DFT results

Crystal & Space group & System & Functional & Result \\
\hline
Co2Se3 & R-3c & - & PBEsol+DMFT & electronic specific heat coefficient 6.110 mJ/(mol K²) \\
caesium manganate (Cs2MnO4) & Pnma & - & r²SCAN+U & 50 K vibrational entropy 45.5 J/(mol K); 100 K vibrational entropy 101.5 J/(mol K); 200 K vibrational entropy 178.5 J/(mol K); 298 K vibrational entropy 231.7 J/(mol K); 600 K vibrational entropy 338.1 J/(mol K); 1000 K vibrational entropy 422.8 J/(mol K) \\
Co$_{2}$PtAl$_{4}$ & C2/m & - & PBEsol+DMFT & electronic specific heat coefficient 7.658 mJ/(mol K²) \\
CmNi2Pt3 & P6/mmm & - & r2SCAN meta-GGA & convex hull distance ΔE$_{hull}$ 9 meV atom⁻¹; atomization energy per atom 5.64 eV per atom; electronic density of states at the Fermi level N(E$_{F}$) 0.85 per eV per atom; Sommerfeld constant without mass enhancement 2.41 ×10⁻⁴ k_B/K per atom; density 16.04 g/cm^3; net magnetisation 6.94 μB per formula unit \\
MoRh$_{2}$Zn & P4/mmm & (110) face, 3.9 Å film & PBEsol+DMFT & electronic specific heat coefficient 13.280 mJ/(mol K²) \\
NiPt3Al2 & Cmmm & - & r2SCAN meta-GGA & convex hull distance ΔE$_{hull}$ 2 meV atom⁻¹; atomization energy per atom 5.66 eV per atom; electronic density of states at the Fermi level N(E$_{F}$) 0.38 per eV per atom; Sommerfeld constant without mass enhancement 5.34 mJ/(mol K²); density 14.06 g/cm^3; formation energy E$_{f}$ calculated with spin–orbit coupling (SOC) -0.820 eV per atom \\
CaPt$_{4}$Ge$_{12}$ & Im$\bar{3}$ & - & r2SCAN meta-GGA & convex hull distance ΔE$_{hull}$ 45 meV atom⁻¹; atomization energy per atom 4.52 eV per atom; electronic density of states at the Fermi level N(E$_{F}$) 0.47 per eV per atom; Sommerfeld constant without mass enhancement 18.9 mJ/(mol K²); density 8.66 g/cm^3; formation energy E$_{f}$ calculated with spin–orbit coupling (SOC) -0.320 eV per atom \\
V5S4 & I4/m & - & r2SCAN meta-GGA & convex hull distance ΔE$_{hull}$ 96 meV atom⁻¹; atomization energy per atom 4.99 eV per atom; electronic density of states at the Fermi level N(E$_{F}$) 0.29 per eV per atom; Sommerfeld constant without mass enhancement 6.12 mJ/(mol K²); density 4.77 g/cm^3 \\
CaLaMg & P4/nmm & - & r2SCAN meta-GGA & convex hull distance ΔE$_{hull}$ 25 meV atom⁻¹; atomization energy per atom 2.63 eV per atom; electronic density of states at the Fermi level N(E$_{F}$) 0.82 per eV per atom; Sommerfeld constant without mass enhancement 5.82 mJ/(mol K²); density 3.27 g/cm^3 \\
VSe2 & R3m & at 1 GPa & PBEsol+DMFT & electronic specific heat coefficient 14.070 mJ/(mol K²) \\
Ti$_{2}$TaAl$_{3}$ & Cmmm & - & PBEsol+DMFT & electronic specific heat coefficient 10.308 mJ/(mol K²) \\
Sr$_{2}$MgIn & Cmcm & - & r2SCAN meta-GGA & convex hull distance ΔE$_{hull}$ 0.0 meV atom⁻¹; atomization energy per atom 2.29 eV per atom; electronic density of states at the Fermi level N(E$_{F}$) 0.50 per eV per atom; Sommerfeld constant without mass enhancement 4.68 mJ/(mol K²); density 3.75 g/cm^3 \\
ZrTa$_{2}$MoS$_{8}$ & Pmm2 & - & PBEsol+DMFT & electronic specific heat coefficient 19.93 mJ/(mol K²) \\
C14H24Cl12MnN8Nb6 & Fm-3m & - & r²SCAN+rVV10 & C$_{V}$,m at 50 K 195 J/(mol K); C$_{V}$,m at 100 K 462 J/(mol K); C$_{V}$,m at 200 K 760 J/(mol K); C$_{V}$,m at 298 K 904 J/(mol K); C$_{V}$,m at 600 K 1150 J/(mol K); C$_{V}$,m at 1000 K 1332 J/(mol K) \\
Cs2SnSe3 & C2/m & - & r²SCAN+rVV10 & 50 K vibrational entropy 77.4 J/(mol K); 100 K vibrational entropy 151.8 J/(mol K); 200 K vibrational entropy 244.2 J/(mol K); 298 K vibrational entropy 301.2 J/(mol K); 600 K vibrational entropy 404.4 J/(mol K); 1000 K vibrational entropy 480.6 J/(mol K) \\
AcRuOsSi2 & I-4m2 & - & r2SCAN meta-GGA & convex hull distance ΔE$_{hull}$ 0.0 meV atom⁻¹; atomization energy per atom 6.25 eV per atom; electronic density of states at the Fermi level N(E$_{F}$) 0.32 per eV per atom; Sommerfeld constant without mass enhancement 3.80 mJ/(mol K²); density 10.03 g/cm^3; formation energy E$_{f}$ calculated with spin–orbit coupling (SOC) -0.793 eV per atom \\